First-principles data

Tl2TiBr5Cl [I4mm] was studied in r2SCAN+rVV10, where its d_NN(Ti–Cl) equals 2.31 Å, its d_NN(Ti–Br) equals 2.49 Å and its d_NN(Tl–Br) equals 3.56 Å. Within rSCAN, Y5Ge3 [P63/mcm] (external pressure of 1.5 GPa) is found to have a theoretical band gap E_g of 0.00 eV. Measurements on Y5Ge3 (P63/mcm) at ambient pressure find a band gap of 0 eV (metallic, no gap).